First-principles data

formula	space group	system	theory	remark	result
GaAl2As3	Cc	As on Ga's site	r²SCAN with HSE06 band edges	-	photoluminescence linewidth at 300 K for recombination of a conduction-band electron with the defect in charge state +1 0.24 eV
monoclinic YCo₃O₆	C2/m, monoclinic	vacancy on the cobalt sublattice, 2d position, fractional coordinates 0, 0.5, 0.5	r²SCAN with HSE06 band edges	further charges may be stable	photoluminescence linewidth at 300 K for recombination of a conduction-band electron with the defect in charge state 0 0.32 eV
monoclinic CuAlTeS	Cc, monoclinic	magnesium replacing copper	r²SCAN with HSE06 band edges	further charges may be stable	emission linewidth at 300 K for hole capture by the -1 charge state 0.52 eV
triclinic Na₂HfSi₂O₇	P-1, triclinic	vacancy on the oxygen sublattice, site multiplicity 2, Wyckoff letter i, coordinates 0.32, 0.78, 0.04	r²SCAN with HSE06 band edges	-	photoluminescence linewidth at 300 K for recombination of a conduction-band electron with the defect in charge state +1 0.86 eV
tetragonal SiSe₂	I-42d, tetragonal	nitrogen replacing selenium	r²SCAN+rVV10 with HSE06 band edges	further charges may be stable	photoluminescence linewidth at 300 K for recombination of a conduction-band electron with the defect in charge state 0 0.35 eV